Simulation summary

formula, space group, case, method, remark, result
barium gallium oxide Ba2Ga6O11, Pnnm, "O monovacancy (V_O), site 8h at 0.18 0.55 0.16, in the growth that favours it most", r2SCAN with HSE06 band edges, further charges may be stable, formation energy with Fermi level at valence band top (charge +2) -4.46 eV; formation energy with Fermi level at valence band top (charge +1) -1.61 eV; formation energy with Fermi level at valence band top (charge 0) 1.07 eV
PdGeS3, C2/m, "Pd self-interstitial (Pd_i), in the growth that favours it most", r2SCAN+rVV10 with HSE06 band edges, further charges may be stable, formation energy with Fermi level at valence band top (charge +2) -0.06 eV; formation energy with Fermi level at valence band top (charge +1) 0.26 eV; formation energy with Fermi level at valence band top (charge 0) 1.26 eV
Ge2SiS4, P2_1/c, "S self-interstitial (S_i), in the growth that favours it most", r2SCAN+rVV10 with HSE06 band edges, further charges may be stable, formation energy with Fermi level at valence band top (charge +2) 0.56 eV; formation energy with Fermi level at valence band top (charge +1) 0.94 eV; formation energy with Fermi level at valence band top (charge 0) 1.16 eV; formation energy with Fermi level at valence band top (charge -2) 5.08 eV
BeCN2, I-42d, "Cu on Be's site, in equilibrium with the phases into which the crystal would decompose", r2SCAN with HSE06 band edges, -, formation energy with Fermi level at valence band top (charge +1) 1.29 eV; formation energy with Fermi level at valence band top (charge 0) 1.97 eV; formation energy with Fermi level at valence band top (charge -1) 4.26 eV
Ag3SbSe4, Pmn21, "Sb on Ag's site, site 2a at 0 0.16 0, in the growth that favours it most", r2SCAN+rVV10 with HSE06 band edges, "further charges may be stable; From another starting structure this defect rearranged the whole cell, so a lower form exists, its energies are upper limits, and its levels may be wrong", formation energy with Fermi level at valence band top (charge +2) 0.52 eV; formation energy with Fermi level at valence band top (charge +1) 1.34 eV; formation energy with Fermi level at valence band top (charge 0) 2.20 eV
Ti3Sn7O20, Cmmm, "N on O's site, site 4h at 0.19 0 0.5, in the growth that favours it most", r2SCAN with HSE06 band edges, -, formation energy with Fermi level at valence band top (charge 0) 2.76 eV; formation energy with Fermi level at valence band top (charge -1) 4.75 eV
calcium magnesium nitride CaMg2N2, P-3m1, "O replacing N (O_N), in the growth that favours it most", r2SCAN with HSE06 band edges, -, formation energy with Fermi level at valence band top (charge 0) 2.03 eV; formation energy with Fermi level at valence band top (charge -1) 5.84 eV
Nb2PS10, P2_12_12, "As replacing S (As_S), site 4c at 0.17 0.11 0.6, in the growth that favours it most", r2SCAN+rVV10 with HSE06 band edges, -, formation energy with Fermi level at valence band top (charge +1) 1.07 eV; formation energy with Fermi level at valence band top (charge 0) 1.37 eV; formation energy with Fermi level at valence band top (charge -1) 2.60 eV